Simulation summary

r²SCAN gives CaCuNpSe3 (space group Cmcm) a shortest Cu–Se distance of 2.44 Å, a shortest Np–Se distance of 2.92 Å and a shortest Ca–Se distance of 3.00 Å.
r²SCAN gives FeTi2Si2 (space group C2/m) (-3% biaxial strain in the (001) plane) a lattice parameter a of 9.043 Å, a lattice constant b of 3.657 Å, a unit cell dimension c of 8.982 Å, a density of 5.204 g/cm3, a mean NN distance of 2.343 Å and a minimum distance from Fe to its nearest neighbors of 2.152 Å.
r²SCAN gives RbNb₆S₈ (space group P-6) an electrical resistivity at 300 K of 184.0 micro-ohm cm.
r²SCAN gives LaNiCu11 (space group C2/m) an interband imaginary permittivity ε″ at 0.5 eV of 113, an interband imaginary permittivity ε″ at 0.75 eV of 70, an interband imaginary permittivity ε″ at 1 eV of 45, an interband imaginary permittivity ε″ at 1.25 eV of 36, an interband imaginary permittivity ε″ at 1.5 eV of 28 and an interband imaginary permittivity ε″ at 2 eV of 17.
HSE06 predicts that the (10-12) surface of BaZn(CO3)F2 (space group P63/m) (ending in F over O, from the bulk band edges) has a surface ionisation energy of 8.68 eV.
r²SCAN predicts that MnGe (space group C2/m) (remark: metallic, and in good metals electrons carry most of the heat) has a bulk-to-shear modulus ratio of 1.50, a longitudinal wave speed cL of 4.54 km/s, a sound velocity vT (shear mode) of 2.70 km/s, a mean sound speed of 2.99 km/s, a Debye temperature TD of 352 K and an amorphous limit of the lattice thermal conductivity of 0.86 W m⁻¹ K⁻¹.
r²SCAN predicts that Y2Fe15Al2 (space group R-3m) has a resistivity–mean free path product along the worst axis of 18.5 ×10⁻¹⁶ Ω m² and a spin polarization of the current of 67 %.
HSEsol gives ordered Na₀.₅Li₀.₅HSe (space group P1) a theoretical band gap Eg of 3.64 eV.
r²SCAN gives CoRh₄Ir₅ (space group P4/mmm) a volume per atom of 13.7 A^3/atom.
r²SCAN predicts that Zr₇Rh₃ (space group P6₃mc) has an electronic density of states at the Fermi level N(EF) of 0.95 per eV per atom.
r2SCAN+rVV10 gives HgSnAs₂ (space group I-42d) a bulk-to-shear modulus ratio of 2.30, a longitudinal wave speed cL of 3.64 km/s, a sound velocity vT (shear mode) of 1.91 km/s, a mean sound speed of 2.13 km/s, a Debye temperature TD of 209 K and an amorphous limit of the lattice thermal conductivity of 0.45 W m⁻¹ K⁻¹.
r²SCAN gives CrNi₉Al₂ (space group P4/mmm) an unscreened plasma frequency of 2.67 eV, a r.m.s. Fermi speed of 2.00 ×10⁵ m/s, a ρλ of 18.0 ×10⁻¹⁶ Ω m², an ωp,min of 2.07 eV, a maximum plasma frequency of 2.93 eV and a product of bulk resistivity and mean free path (ρ0λ) along the optimal axis of 14.6 ×10⁻¹⁶ Ω m².
r2SCAN+U gives KCu(CO₃)F (space group Pmc2₁) a number of electrons in occupied 3p states per K atom of 6.0, an occupied K 3p band centre relative to the VBM of -11.38 eV, a number of electrons in occupied 3d states per Cu atom of 9.2, an occupied Cu 3d band centre relative to the VBM of -3.50 eV, a number of electrons in occupied 2p states per C atom of 1.4 and an occupied C 2p band centre relative to the VBM of -6.20 eV.
r²SCAN predicts that Sn₂HfGe₃Se₁₂ (space group P1) has a theoretical band gap Eg of 1.55 eV.
EAM (force field) gives TaMo₇ (space group Im-3m) a speed of sound (longitudinal, polycrystalline) of 6.078 km/s, a transverse wave speed cT in a polycrystalline solid of 3.227 km/s and a θD^el of 427.4 K.
r2SCAN+rVV10 predicts that K3Sc3SnSe8 (space group R-3m) has a theoretical Eg^dir (with SOC) of 0.06 eV.